DFT results

At the DFT (r2SCAN) level, strontium gold nitride (Sr2AuN) (space group #63) shows a vibrational entropy S_vib at T = 50 K of 30.4 J/(mol K), a vibrational entropy S_vib at T = 100 K of 68.8 J/(mol K), a vibrational entropy S_vib at T = 200 K of 123.6 J/(mol K), a vibrational entropy S_vib at T = 298 K of 159.6 J/(mol K), a vibrational entropy S_vib at T = 600 K of 227.2 J/(mol K) and a vibrational entropy S_vib at T = 1000 K of 277.6 J/(mol K).
At the DFT (r2SCAN) level, calcium tantalum oxide (Ca3Ta2O8) (space group #64) shows a vibrational entropy S_vib at T = 50 K of 22 J/(mol K), a vibrational entropy S_vib at T = 100 K of 75 J/(mol K), a vibrational entropy S_vib at T = 200 K of 187 J/(mol K), a vibrational entropy S_vib at T = 298 K of 278 J/(mol K), a vibrational entropy S_vib at T = 600 K of 473 J/(mol K) and a vibrational entropy S_vib at T = 1000 K of 630 J/(mol K).
According to DFT (r2SCAN), YFe4Ge2 (space group P42/mnm) has a vibrational entropy S_vib at T = 50 K of 18.9 J/(mol K), a vibrational entropy S_vib at T = 100 K of 68.6 J/(mol K), a vibrational entropy S_vib at T = 200 K of 158.9 J/(mol K), a vibrational entropy S_vib at T = 298 K of 221.9 J/(mol K), a vibrational entropy S_vib at T = 600 K of 339.5 J/(mol K) and a vibrational entropy S_vib at T = 1000 K of 427.7 J/(mol K).
At the DFT (r2SCAN) level, PdGa5 (space group I4/mcm) shows a vibrational entropy S_vib at T = 50 K of 37.2 J/(mol K), a vibrational entropy S_vib at T = 100 K of 99.6 J/(mol K), a vibrational entropy S_vib at T = 200 K of 188.4 J/(mol K), a vibrational entropy S_vib at T = 298 K of 245.4 J/(mol K), a vibrational entropy S_vib at T = 600 K of 348.0 J/(mol K) and a vibrational entropy S_vib at T = 1000 K of 424.2 J/(mol K).
At the DFT (r2SCAN) level, Na2SO4-V shows a vibrational entropy S_vib at T = 50 K of 11.2 J/(mol K), a vibrational entropy S_vib at T = 100 K of 42.0 J/(mol K), a vibrational entropy S_vib at T = 200 K of 100.1 J/(mol K), a vibrational entropy S_vib at T = 298 K of 144.9 J/(mol K), a vibrational entropy S_vib at T = 600 K of 242.2 J/(mol K) and a vibrational entropy S_vib at T = 1000 K of 324.1 J/(mol K). In experiments on it, the standard entropy is 149.6 J/(mol K) (thenardite, 298.15 K).
According to r²SCAN+rVV10, PdGeO4 (space group #12) has a vibrational entropy S_vib at T = 50 K of 4.8 J/(mol K), a vibrational entropy S_vib at T = 100 K of 17.4 J/(mol K), a vibrational entropy S_vib at T = 200 K of 51.0 J/(mol K), a vibrational entropy S_vib at T = 298 K of 86.4 J/(mol K), a vibrational entropy S_vib at T = 600 K of 171.6 J/(mol K) and a vibrational entropy S_vib at T = 1000 K of 243.6 J/(mol K).
According to DFT (r2SCAN), gadolinium scandium oxide (GdScO3) (space group #148) has a vibrational entropy S_vib at T = 50 K of 7.0 J/(mol K), a vibrational entropy S_vib at T = 100 K of 25.0 J/(mol K), a vibrational entropy S_vib at T = 200 K of 67.0 J/(mol K), a vibrational entropy S_vib at T = 298 K of 103.0 J/(mol K), a vibrational entropy S_vib at T = 600 K of 180.5 J/(mol K) and a vibrational entropy S_vib at T = 1000 K of 241.5 J/(mol K).
According to DFT (r2SCAN), Rb3V5O14 (space group P31m) has a vibrational entropy S_vib at T = 50 K of 73 J/(mol K), a vibrational entropy S_vib at T = 100 K of 183 J/(mol K), a vibrational entropy S_vib at T = 200 K of 374 J/(mol K), a vibrational entropy S_vib at T = 298 K of 526 J/(mol K), a vibrational entropy S_vib at T = 600 K of 847 J/(mol K) and a vibrational entropy S_vib at T = 1000 K of 1111 J/(mol K).
At the DFT (r2SCAN) level, strontium manganese platinum oxide (SrMnPtO6) (space group #149) shows a vibrational entropy S_vib at T = 50 K of 15.3 J/(mol K), a vibrational entropy S_vib at T = 100 K of 48.6 J/(mol K), a vibrational entropy S_vib at T = 200 K of 117.9 J/(mol K), a vibrational entropy S_vib at T = 298 K of 178.2 J/(mol K), a vibrational entropy S_vib at T = 600 K of 312.3 J/(mol K) and a vibrational entropy S_vib at T = 1000 K of 421.2 J/(mol K).
At the DFT (r2SCAN) level, L10 MgIn shows a vibrational entropy S_vib at T = 50 K of 12.6 J/(mol K), a vibrational entropy S_vib at T = 100 K of 33.4 J/(mol K), a vibrational entropy S_vib at T = 200 K of 62.8 J/(mol K), a vibrational entropy S_vib at T = 298 K of 81.6 J/(mol K), a vibrational entropy S_vib at T = 600 K of 115.8 J/(mol K) and a vibrational entropy S_vib at T = 1000 K of 141.2 J/(mol K).
At the DFT (r2SCAN) level, barium copper zinc phosphide (Ba2CuZn2P3) (space group #194) shows a vibrational entropy S_vib at T = 50 K of 32.0 J/(mol K), a vibrational entropy S_vib at T = 100 K of 100.8 J/(mol K), a vibrational entropy S_vib at T = 200 K of 208.8 J/(mol K), a vibrational entropy S_vib at T = 298 K of 281.6 J/(mol K), a vibrational entropy S_vib at T = 600 K of 416.8 J/(mol K) and a vibrational entropy S_vib at T = 1000 K of 517.6 J/(mol K).
According to DFT (r2SCAN), sodium platinum hydride (Na2PtH6) (space group #225) has a vibrational entropy S_vib at T = 50 K of 18.0 J/(mol K), a vibrational entropy S_vib at T = 100 K of 50.4 J/(mol K), a vibrational entropy S_vib at T = 200 K of 103.5 J/(mol K), a vibrational entropy S_vib at T = 298 K of 144.0 J/(mol K), a vibrational entropy S_vib at T = 600 K of 239.4 J/(mol K) and a vibrational entropy S_vib at T = 1000 K of 329.4 J/(mol K).
According to r²SCAN+U+rVV10, Bi2FeO(SeO3)2Cl3 (space group #11) has a vibrational entropy S_vib at T = 50 K of 48 J/(mol K), a vibrational entropy S_vib at T = 100 K of 132 J/(mol K), a vibrational entropy S_vib at T = 200 K of 284 J/(mol K), a vibrational entropy S_vib at T = 298 K of 398 J/(mol K), a vibrational entropy S_vib at T = 600 K of 632 J/(mol K) and a vibrational entropy S_vib at T = 1000 K of 816 J/(mol K).
According to r²SCAN+U, strontium manganese tin oxide (Sr2Mn2SnO8) (space group #12) has a vibrational entropy S_vib at T = 50 K of 13 J/(mol K), a vibrational entropy S_vib at T = 100 K of 53 J/(mol K), a vibrational entropy S_vib at T = 200 K of 151 J/(mol K), a vibrational entropy S_vib at T = 298 K of 239 J/(mol K), a vibrational entropy S_vib at T = 600 K of 433 J/(mol K) and a vibrational entropy S_vib at T = 1000 K of 592 J/(mol K).
At the r²SCAN+U level, cesium titanium fluoride (CsTiF4) (space group #129) shows a vibrational entropy S_vib at T = 50 K of 27.0 J/(mol K), a vibrational entropy S_vib at T = 100 K of 69.0 J/(mol K), a vibrational entropy S_vib at T = 200 K of 136.2 J/(mol K), a vibrational entropy S_vib at T = 298 K of 185.4 J/(mol K), a vibrational entropy S_vib at T = 600 K of 282.0 J/(mol K) and a vibrational entropy S_vib at T = 1000 K of 356.4 J/(mol K).
According to r²SCAN+U, MgVSi2O6 (space group #15) has a vibrational entropy S_vib at T = 50 K of 5 J/(mol K), a vibrational entropy S_vib at T = 100 K of 25 J/(mol K), a vibrational entropy S_vib at T = 200 K of 84 J/(mol K), a vibrational entropy S_vib at T = 298 K of 141 J/(mol K), a vibrational entropy S_vib at T = 600 K of 276 J/(mol K) and a vibrational entropy S_vib at T = 1000 K of 393 J/(mol K).
According to DFT (r2SCAN), NaLiSi2O5·2H2O (space group C2/c) has a vibrational entropy S_vib at T = 50 K of 12 J/(mol K), a vibrational entropy S_vib at T = 100 K of 50 J/(mol K), a vibrational entropy S_vib at T = 200 K of 136 J/(mol K), a vibrational entropy S_vib at T = 298 K of 213 J/(mol K), a vibrational entropy S_vib at T = 600 K of 393 J/(mol K) and a vibrational entropy S_vib at T = 1000 K of 549 J/(mol K).
At the DFT (r2SCAN) level, Mg3B7O13F boracite shows a vibrational entropy S_vib at T = 50 K of 5 J/(mol K), a vibrational entropy S_vib at T = 100 K of 31 J/(mol K), a vibrational entropy S_vib at T = 200 K of 127 J/(mol K), a vibrational entropy S_vib at T = 298 K of 230 J/(mol K), a vibrational entropy S_vib at T = 600 K of 511 J/(mol K) and a vibrational entropy S_vib at T = 1000 K of 778 J/(mol K).
At the r²SCAN+rVV10 level, Ba2H2Se (space group #164) shows a vibrational entropy S_vib at T = 50 K of 24.5 J/(mol K), a vibrational entropy S_vib at T = 100 K of 62.5 J/(mol K), a vibrational entropy S_vib at T = 200 K of 112.5 J/(mol K), a vibrational entropy S_vib at T = 298 K of 147.5 J/(mol K), a vibrational entropy S_vib at T = 600 K of 222.0 J/(mol K) and a vibrational entropy S_vib at T = 1000 K of 282.0 J/(mol K).
At the DFT (r2SCAN) level, tantalum carbide (Ta2C) (space group #62) shows a vibrational entropy S_vib at T = 50 K of 4.5 J/(mol K), a vibrational entropy S_vib at T = 100 K of 20.7 J/(mol K), a vibrational entropy S_vib at T = 200 K of 49.8 J/(mol K), a vibrational entropy S_vib at T = 298 K of 71.4 J/(mol K), a vibrational entropy S_vib at T = 600 K of 117.0 J/(mol K) and a vibrational entropy S_vib at T = 1000 K of 153.6 J/(mol K). As measured, Ta2C (P-3m1) has a standard entropy of 20.7 cal/(mol K) (298 K).
At the DFT (r2SCAN) level, silver aluminum sulfide (AgAl5S8) (space group #216) shows a vibrational entropy S_vib at T = 50 K of 22 J/(mol K), a vibrational entropy S_vib at T = 100 K of 83 J/(mol K), a vibrational entropy S_vib at T = 200 K of 221 J/(mol K), a vibrational entropy S_vib at T = 298 K of 333 J/(mol K), a vibrational entropy S_vib at T = 600 K of 559 J/(mol K) and a vibrational entropy S_vib at T = 1000 K of 732 J/(mol K).
According to DFT (r2SCAN), Ag2GaBO4 (space group #82) has a vibrational entropy S_vib at T = 50 K of 25.6 J/(mol K), a vibrational entropy S_vib at T = 100 K of 66.4 J/(mol K), a vibrational entropy S_vib at T = 200 K of 132.8 J/(mol K), a vibrational entropy S_vib at T = 298 K of 185.6 J/(mol K), a vibrational entropy S_vib at T = 600 K of 300.0 J/(mol K) and a vibrational entropy S_vib at T = 1000 K of 396.0 J/(mol K).
At the r²SCAN+rVV10 level, ZnIn2TeS3 (space group #10) shows a vibrational entropy S_vib at T = 50 K of 37.1 J/(mol K), a vibrational entropy S_vib at T = 100 K of 93.1 J/(mol K), a vibrational entropy S_vib at T = 200 K of 184.1 J/(mol K), a vibrational entropy S_vib at T = 298 K of 246.4 J/(mol K), a vibrational entropy S_vib at T = 600 K of 364.0 J/(mol K) and a vibrational entropy S_vib at T = 1000 K of 452.2 J/(mol K).
At the DFT (r2SCAN) level, half-Heusler ZrPdSn shows a vibrational entropy S_vib at T = 50 K of 9.0 J/(mol K), a vibrational entropy S_vib at T = 100 K of 33.9 J/(mol K), a vibrational entropy S_vib at T = 200 K of 75.6 J/(mol K), a vibrational entropy S_vib at T = 298 K of 103.5 J/(mol K), a vibrational entropy S_vib at T = 600 K of 154.5 J/(mol K) and a vibrational entropy S_vib at T = 1000 K of 192.3 J/(mol K).
According to DFT (r2SCAN), barium niobium oxide (Ba3Nb16O23) (space group #65) has a vibrational entropy S_vib at T = 50 K of 46 J/(mol K), a vibrational entropy S_vib at T = 100 K of 193 J/(mol K), a vibrational entropy S_vib at T = 200 K of 550 J/(mol K), a vibrational entropy S_vib at T = 298 K of 853 J/(mol K), a vibrational entropy S_vib at T = 600 K of 1499 J/(mol K) and a vibrational entropy S_vib at T = 1000 K of 2016 J/(mol K).
According to DFT (r2SCAN), Mg2SiO4 (space group #164) has a vibrational entropy S_vib at T = 50 K of 2.1 J/(mol K), a vibrational entropy S_vib at T = 100 K of 13.3 J/(mol K), a vibrational entropy S_vib at T = 200 K of 53.2 J/(mol K), a vibrational entropy S_vib at T = 298 K of 93.1 J/(mol K), a vibrational entropy S_vib at T = 600 K of 189.7 J/(mol K) and a vibrational entropy S_vib at T = 1000 K of 272.3 J/(mol K). Experiment gives Mg2SiO4 (forsterite, Pnma) a standard entropy of 95.2 J/(mol K) (298 K, calorimetry).
According to DFT (r2SCAN), samarium zirconium fluoride (SmZrF7) (space group #4) has a vibrational entropy S_vib at T = 50 K of 23.4 J/(mol K), a vibrational entropy S_vib at T = 100 K of 76.5 J/(mol K), a vibrational entropy S_vib at T = 200 K of 171.9 J/(mol K), a vibrational entropy S_vib at T = 298 K of 243.9 J/(mol K), a vibrational entropy S_vib at T = 600 K of 387.9 J/(mol K) and a vibrational entropy S_vib at T = 1000 K of 499.5 J/(mol K).
According to r²SCAN+rVV10, beta-Cu2HgI4 (space group I-42m) has a vibrational entropy S_vib at T = 50 K of 84.0 J/(mol K), a vibrational entropy S_vib at T = 100 K of 172.9 J/(mol K), a vibrational entropy S_vib at T = 200 K of 283.5 J/(mol K), a vibrational entropy S_vib at T = 298 K of 351.4 J/(mol K), a vibrational entropy S_vib at T = 600 K of 471.8 J/(mol K) and a vibrational entropy S_vib at T = 1000 K of 560.7 J/(mol K).
At the DFT (r2SCAN) level, intermetallic CaZn (space group #63) shows a vibrational entropy S_vib at T = 50 K of 10.4 J/(mol K), a vibrational entropy S_vib at T = 100 K of 31.2 J/(mol K), a vibrational entropy S_vib at T = 200 K of 61.2 J/(mol K), a vibrational entropy S_vib at T = 298 K of 80.2 J/(mol K), a vibrational entropy S_vib at T = 600 K of 114.6 J/(mol K) and a vibrational entropy S_vib at T = 1000 K of 139.8 J/(mol K). In experiments on it, the standard entropy is 66.6 J/(mol K) (δ, 298 K).
At the DFT (r2SCAN) level, calcium iridium germanide (Ca3Ir4Ge4) (space group #217) shows a vibrational entropy S_vib at T = 50 K of 50 J/(mol K), a vibrational entropy S_vib at T = 100 K of 145 J/(mol K), a vibrational entropy S_vib at T = 200 K of 296 J/(mol K), a vibrational entropy S_vib at T = 298 K of 397 J/(mol K), a vibrational entropy S_vib at T = 600 K of 583 J/(mol K) and a vibrational entropy S_vib at T = 1000 K of 722 J/(mol K).
According to r²SCAN+rVV10, intermetallic SrBi3 (space group #221) has a vibrational entropy S_vib at T = 50 K of 66.0 J/(mol K), a vibrational entropy S_vib at T = 100 K of 124.8 J/(mol K), a vibrational entropy S_vib at T = 200 K of 191.2 J/(mol K), a vibrational entropy S_vib at T = 298 K of 230.4 J/(mol K), a vibrational entropy S_vib at T = 600 K of 299.6 J/(mol K) and a vibrational entropy S_vib at T = 1000 K of 350.8 J/(mol K).
At the DFT (r2SCAN) level, intermetallic YMg2Cu9 (space group #194) shows a vibrational entropy S_vib at T = 50 K of 32 J/(mol K), a vibrational entropy S_vib at T = 100 K of 126 J/(mol K), a vibrational entropy S_vib at T = 200 K of 287 J/(mol K), a vibrational entropy S_vib at T = 298 K of 396 J/(mol K), a vibrational entropy S_vib at T = 600 K of 599 J/(mol K) and a vibrational entropy S_vib at T = 1000 K of 750 J/(mol K).